DFT results

DFT (r2SCAN) run on Nb4O5 (space group P42/nmc), (201) surface (remark: on (201), next to Nb) finished: NH₃ dissociation barrier relative to the adsorbed molecule at the r2SCAN level = 0.72 eV, DFT-r2SCAN energy of side-by-side NH₃ dissociation products = -1.67 eV, transition-state energy ETS for dissociative adsorption of NH₃ (r²SCAN) = -0.538 eV
DFT (r2SCAN) run on tetragonal PrMg₆Si₂ (space group P4/mmm), (112) surface plane (remark: on (112), N next to Mg and Pr, H to Pr and Si) finished: NH₃ dissociation barrier relative to the adsorbed molecule at the r2SCAN level = 1.12 eV, r2SCAN activation energy for NH₃ dissociation from the gas phase = 0.21 eV, transition-state energy ETS for dissociative adsorption of NH₃ (r²SCAN) = 0.206 eV
DFT (r2SCAN) run on monoclinic Mg₁₇HgAl₁₁ (space group Cm), (110) surface plane (remark: on the Mg2HgAl side of (110), next to Mg) finished: NH₃ dissociation barrier relative to the adsorbed molecule at the r2SCAN level = 1.33 eV, r2SCAN activation energy for NH₃ dissociation from the gas phase = 0.41 eV, DFT-r2SCAN energy of side-by-side NH₃ dissociation products = -1.44 eV, transition-state energy ETS for dissociative adsorption of NH₃ (r²SCAN) = 0.415 eV